We ran r2SCAN+U on the bismuth iron oxide BiFeO3 (I2_13) and found that its net moment per formula unit is 0.00 μB. When NaMoO2 (R-3m) is calculated with r2SCAN, the magnetic moment is 0.00 μB/formula unit. When the Fe-Pt-Zn compound FePt2Zn (I4/mmm) is calculated with r2SCAN, the magnetic moment is 4.0 μB per formula unit. When the magnesium beryllium chloride MgBe2Cl6 (C222) is calculated with r2SCAN+rVV10, the total spin moment is 0.00 μB per formula unit.